{"compound": "tetragonal Cd4BaGe3", "space_group": "#123", "system": "temperature: 850, phases: both", "method": "DFT (r2SCAN)", "change of enthalpy from crystal to melt at 850 K, by ab initio dynamics [kJ/mol]": 124.0, "change of volume from crystal to melt at 850 K, by ab initio dynamics [%]": 6.8, "density of the melt at 850 K, by ab initio dynamics [g/cm³]": 6.05, "mean diffusion coefficient of the melt's atoms at 850 K, by ab initio dynamics [10⁻⁵ cm²/s]": 1.2, "density of states at the Fermi level of the melt at 850 K, by ab initio dynamics [per eV and atom]": 0.39, "volume of the crystal at 850 K, by ab initio dynamics [Å³ per atom]": 25.87}